First-principles data

rhombohedral Pb3Sb2Te2S4 (space group R-3m, rhombohedral) was studied in r²SCAN+rVV10, where its E_form equals -0.45 eV per atom.

rhombohedral SbAlF6 (space group R-3, rhombohedral) was studied in DFT-PBEsol, where its E_form equals -2.87 eV per atom.

Within MACE-MPA-0 (machine-learned potential), TaNb2Bi3 (space group I41md) is found to have an E_form of 0.43 eV per atom.

A randomly mixed alloy of Zr0.25Sc0.75B12 (space group Fm-3m, cubic) was studied in DFT-r2SCAN, where its E_form equals -0.23 eV per atom.

Within SCAN+rVV10, orthorhombic K2TlPO4 (space group Imm2, orthorhombic) (remark: doubtful: it includes the strain energy of another functional's geometry) is found to have an E_form of -2.21 eV per atom.

Within DFT-r2SCAN, tetragonal LaFeGeH (space group P4/nmm, tetragonal) is found to have an E_form of -0.61 eV per atom.

AcRh2Al5 (space group Immm) was studied in DFT-r2SCAN, where its E_form equals -0.82 eV per atom.

Within DFT-r2SCAN, trigonal CsKZn2Bi2 (space group P-3m1, trigonal) is found to have an E_form of -0.39 eV per atom.

Within r²SCAN+U, monoclinic AgAu2V3O12 (space group C2/c, monoclinic) is found to have an E_form of -1.38 eV per atom.

triclinic C6H16Cl6N4O4Re (space group P-1, triclinic) was studied in r²SCAN+rVV10, where its E_form equals -0.63 eV per atom.

Within DFT-r2SCAN, KCuPd2F8 (space group P-1) is found to have an E_form of -1.77 eV per atom.

tetragonal Ba2MoO4 (space group I4/mmm, tetragonal) was studied in DFT-r2SCAN, where its E_form equals -2.67 eV per atom.

Within PET-OMat-S (machine-learned potential), monoclinic Pt6SiGe3 (space group C2/m, monoclinic) is found to have an E_form of -0.48 eV per atom.

Within r²SCAN+U, a randomly mixed alloy of NixZn1−xTiO3 (x = 0.375) (space group R-3, rhombohedral) is found to have an E_form of -2.60 eV per atom.

Within DFT-r2SCAN, TiFe5 (space group Cmmm) is found to have an E_form of -0.08 eV per atom.

monoclinic V3Si5Ge (space group C2, monoclinic) was studied in r²SCAN+rVV10 (remark: doubtful: it includes the strain energy of another functional's geometry), where its E_form equals -0.42 eV per atom.